DFT results

K3LiFeH6 [R-3m, No. 166] / r2SCAN / net moment 0.00 μB/formula unit
Bi2Ti2O7 [Ima2] / r2SCAN+rVV10 / magnetic moment 0.00 μB/formula unit
GdY3C8 [Immm, No. 71] / PBEsol (remark: another spin order may be lower) / net magnetic moment 6.86 μB per formula unit
BaPd3Sb [Imma] / r2SCAN+rVV10 / magnetic moment 0.00 μB/formula unit
Pd2I5Br [Cc, No. 9] / r2SCAN+rVV10 / magnetic moment 0.00 μB/formula unit
ZrPd2Cu [Pmmn, No. 59] / r2SCAN / total magnetic moment 0.00 μB per formula unit
Li2MgGa [P4/nmm, No. 129] / r2SCAN / net magnetic moment per f.u. 0.00 μ_B
Ca2LaMn2O7 [Cmcm, No. 63] / r2SCAN+U / total spin moment per formula unit 0.00 μB